[r²SCAN] CaNi₃ (R3̄m, No. 166): volumetric mass density = 6.33 g cm⁻³, E_compound − E_competing phases = -4 meV atom⁻¹, cohesive energy = 4.13 eV per atom, electronic DOS g(EF) = 0.69 per eV per atom
[r²SCAN] La₂TeO₆ (P2₁2₁2₁, No. 19): Kurtz–Perry effective second-harmonic generation coefficient dKP = 0.14 pm/V, largest nonlinear optical coefficient d with fundamental and second harmonic polarised in the same direction = 0.19 pm/V, Miller's delta = 0.006 pm/V
[r²SCAN] K₂RaIrO₄ (I4̄m2, No. 119): E_f = -1.72 eV per atom
[r2SCAN+U] CuMg₂Co₃O₈ (R3m, No. 160): vibrational free energy at 50 K = 79 meV atom⁻¹, vibrational free energy at 100 K = 78 meV atom⁻¹, vibrational free energy at 200 K = 73 meV atom⁻¹, vibrational free energy at 298 K = 62 meV atom⁻¹, vibrational free energy at 600 K = -6 meV atom⁻¹, vibrational free energy at 1000 K = -150 meV atom⁻¹
[r²SCAN] Cu₃Te₂ (P4mm, No. 99), using the Ag₃Te₂ cell parameters (remark: doubtful: a control may not isolate what it is meant to, or may not be quite as described): mean density of states in a window of roughly ±0.2 eV centred on EF = 0.507 states/eV per atom, free-carrier plasma energy averaged over all directions = 2.832 eV, unscreened plasma energy in the basal plane = 3.361 eV, ħω_p,c = 1.210 eV, ρ0λ averaged over transport directions = 25.63 10⁻¹⁶ Ω m², in-plane ρ0 × λ (⊥ c) = 18.67 10⁻¹⁶ Ω m²
[r2SCAN+rVV10] amorphous Hf38Zr29La21Mg12 oxynitride with 40% N (remark: a learned potential made the glass): average Z*(Hf) = 4.53 e, average Z*(La) = 4.23 e, average Z*(Mg) = 2.16 e, average Z*(N) = -3.23 e, average Z*(O) = -2.63 e, average Z*(Zr) = 4.72 e
[r2SCAN+rVV10] Rh₂O₃(100) (Pbcn) grown on TaON(100) (P2₁/c): ideal work of separation (W_sep) = 3.06 J/m^2, shortest distance across the interface = 1.93 Å, interfacial dipole shift = -2.00 eV
[GGA-PBEsol] Mo₁₃C₁₀ (Imm2, No. 44): total magnetic moment per atom = 0.00 Bohr magnetons per atom
[r²SCAN] Ag₂Au₂Sb (P4/mbm, No. 127): electric field gradient Vzz at Ag = -3.65 ×10²¹ V/m², silver electric field gradient (EFG) asymmetry parameter = 0.97, electric field gradient Vzz at Sb = -6.42 ×10²¹ V/m², antimony electric field gradient (EFG) asymmetry parameter = 0.00, abs(CQ) for Sb = 84.3 MHz, highest-frequency Sb NQR line = 25.3 MHz
[r2SCAN with HSE06 band edges] CuAuSe4 (P21/m), interstitial H, in the growth that favours it most: formation energy in the +1 charge state with the Fermi level at the valence band maximum = 0.83 eV, formation energy in the 0 charge state with the Fermi level at the valence band maximum = 1.29 eV, formation energy in the -1 charge state with the Fermi level at the valence band maximum = 2.34 eV
[r2SCAN+rVV10 and r2SCAN] C16H16CdN6O8 (P-1): Froehlich coupling parameter of the electron polaron = 8.64, αh = 6.65, average ħω_LO = 31 meV
[r2SCAN+rVV10] C₆H₆Au₂N₄Sn (C2/c, No. 15): Au 5d orbital occupancy per atom = 9.5, VBM-referenced center of mass of the occupied Au 5d partial DOS = -3.18 eV, Sn 5s orbital occupancy per atom = 1.0, VBM-referenced center of mass of the occupied Sn 5s partial DOS = -7.19 eV, Sn 5p orbital occupancy per atom = 1.3, VBM-referenced center of mass of the occupied Sn 5p partial DOS = -4.84 eV